Calculated properties

When NiFeY₂ (space group P4/mmm, #123) is calculated with PBEsol+DMFT, the electronic specific-heat coefficient γ is 34.100 mJ/(mol K²).